vacancy-ordered double perovskite Cs2PtBr6 (space group Fm-3m), holes by r2SCAN with spin–orbit coupling (remark: The undoped crystal's own electrons and holes change the coefficient by 10 μV/K or more up to 10¹⁸ per cm³ at 900 K, and the second set's often at heavier doping and lower temperature too. Those values hang on the gap, and on giving electrons and holes the same relaxation time. r2SCAN usually makes a gap too narrow. HSE06 gives these bands a gap of 2.20 eV) → thermopower at 300 K for a doping level of 1e+18 cm⁻³ 693 μV/K, thermopower at 300 K for a doping level of 1e+19 cm⁻³ 496 μV/K, thermopower at 300 K for a doping level of 1e+20 cm⁻³ 307 μV/K, thermopower at 300 K for a doping level of 1e+21 cm⁻³ 157 μV/K